Simulation summary

CaAgI2Br (space group C2) was studied in PBEsol+D3(BJ), where its cell volume V equals 614.2 Å³ and its number of formula units Z equals 4.
Within r²SCAN, Zr2TaFe (space group P4mm) is found to have a cell volume V of 74.49 Å³ and a number of atoms in the cell of 4.
Within PBEsol, MgZn3O4 (space group P3m1) is found to have a cell volume V of 189.8 Å³ and a number of formula units Z of 2.
Within PW91, Sc3PbC (space group Pm-3m) is found to have a cell volume V (Z = 1) of 94.96 Å³.
ZrTiSe4 (space group I-4m2) was studied in PET-MAD-S 1.6 (machine-learned potential), where its cell volume V equals 291.6 Å³, its number of formula units Z equals 2 and its volume per atom equals 24.30 Å³.
LiZrPdTl (space group F-43m) was studied in r²SCAN, where its cell volume V (Z = 4) equals 280.3 Å³.
Mg2SiO4 (magnesium orthosilicate) (space group Cmc2_1) was studied in SevenNet-0 (machine-learned potential), where its cell volume V (28 atoms) equals 251.2 Å³.
Within r²SCAN+rVV10, Li5SCl3 (space group P3m1) is found to have a cell volume V of 168.4 Å³, a number of formula units Z of 1 and a volume per atom of 18.71 Å³.